Calculated properties

According to r²SCAN, rhombohedral Al$_{2}$B$_{3}$P$_{4}$As in R3m has a theoretical lowest direct bandgap of 1.659 eV. According to r²SCAN+rVV10, rhombohedral CaPb$_{2}$As$_{2}$ (calcium lead arsenide) in R$\bar{3}$m has a theoretical band gap of 0.00 eV. At the PBEsol level, monoclinic intermetallic MnFe$_{2}$PtPd$_{2}$ in C2/m shows a mass density of 11.66 g/cm3, a mean distance to the closest neighbouring atom of 2.609 Å, an a-axis length of 8.313 Å, a length of lattice vector b of 3.858 Å, a c-axis length of 5.310 Å and a β angle of the conventional unit cell of 106.0 deg. According to r²SCAN, cubic SrHfPb$_{2}$O$_{6}$ (strontium hafnium lead oxide) in F$\bar{4}$3m has a ΔE$_{f}$ of -2.35 eV atom⁻¹.